[r²SCAN] trigonal Zn₄S₃Se (space group P3m1): volume of the conventional unit cell = 162.8 Å³, number of formula units Z = 1
[GGA-PBEsol] monoclinic magnesium zinc tungsten oxide MgZnW₂O₈ (space group P2): volume of the conventional unit cell (12 atoms) = 131.5 Å³
[PET-OMat-S (machine-learned potential)] orthorhombic CoCuAl₁₂ intermetallic (space group Cmmm): volume of the conventional unit cell (28 atoms) = 426.8 Å³, volume per atom = 15.24 Å³
[GGA-PBE] trigonal gallium aluminum phosphide GaAl₂P₃ (space group P3m1): volume of the conventional unit cell (Z = 1) = 125.2 Å³, volume per atom = 20.86 Å³
[DFT-LDA] tetragonal V₂Ga intermetallic (space group I4/mmm): volume of the conventional unit cell = 78.24 Å³, number of formula units Z = 2, volume per atom = 13.04 Å³
[PET-OMAD-S (machine-learned potential)] orthorhombic hafnium tungsten oxide HfWO₅ (space group Pmn2₁): volume of the conventional unit cell = 197.4 Å³, number of atoms in the cell = 14
[rVV10] monoclinic HgCN₂ (mercuric cyanamide) (space group P2₁/c): volume of the conventional unit cell (16 atoms) = 251.9 Å³
[BLYP] trigonal lanthanum zirconium nitride La₂ZrN₃ (space group P3̄m1): volume of the conventional unit cell = 99.21 Å³, number of atoms in the cell = 6, volume per atom = 16.54 Å³
[r²SCAN] tetragonal ScHfSn intermetallic (space group P4/nmm): volume of the conventional unit cell (6 atoms) = 140.0 Å³
[optB86b-vdW] 1T-TiTe2 (space group P-3m1): volume of the conventional unit cell = 79.44 Å³, number of formula units Z = 1
[DFT-LDA] tetragonal rutile stannic oxide: volume of the conventional unit cell (Z = 2) = 71.57 Å³
[HSE06+D3] tetragonal cadmium aluminum tin arsenide CdAl₂SnAs₄ (space group I4̄2m): volume of the conventional unit cell = 390.4 Å³, number of formula units Z = 2
[GGA-PBEsol] tetragonal scandium copper manganese germanide ScCuMnGe₂ (space group I4̄m2): volume of the conventional unit cell = 155.2 Å³, number of formula units Z = 2, volume per atom = 15.52 Å³
[r²SCAN] orthorhombic LiB₁₃C₂ (space group Imma): volume of the conventional unit cell (Z = 4) = 491.5 Å³
[PET-OMat-S (machine-learned potential)] orthorhombic MnOs₆Ga₆ intermetallic (space group Immm) (remark: doubtful: it relaxed to a cell whose proportions differ from the given one's by over 8%): volume of the conventional unit cell = 417.5 Å³, number of atoms in the cell = 26, volume per atom = 16.06 Å³
[rev-vdW-DF2] hexagonal SrGaSn intermetallic (space group P6₃/mmc): volume of the conventional unit cell (Z = 4) = 338.9 Å³